Computed values

Crystal & Symmetry & Functional & Result \\
\hline
tetragonal lead tin arsenide PbSnAs$_2$ & No. 122 & DFT (PBEsol) & cell volume V (Z = 4) 452.0 Å³ \\
GaAlN2 & R-3m & DFT (r2SCAN) & volume of the conventional unit cell (hexagonal axes) 105.9 Å³; number of atoms in the cell 12 \\
tetragonal intermetallic Cu$_5$Ag & No. 123 & DFT (r2SCAN) & unit cell volume (6 atoms) 74.70 Å³ \\
rhombohedral intermetallic Lu$_2$Fe$_{17}$ & No. 166 & DFT (PBEsol) & unit cell volume (hexagonal axes, 57 atoms) 694.6 Å³ \\
hexagonal strontium zinc germanide SrZnGe & No. 194 & DFT (PBE) & conventional cell volume 150.1 Å³; number of formula units Z 2 \\
orthorhombic Ti$_4$C$_3$O & No. 65 & optPBE-vdW & unit cell volume (Z = 2) 163.1 Å³ \\
hexagonal hafnium tungsten nitride HfWN$_2$ & No. 187 & DFT (PBE) & volume of the unit cell (Z = 1) 44.46 Å³ \\
K2SrH2Br2 & P4/mmm & MACE-MPA-0+D3(BJ) (machine-learned potential) & volume of the unit cell 220.7 Å³; number of atoms in the cell 7; volume per atom 31.53 Å³ \\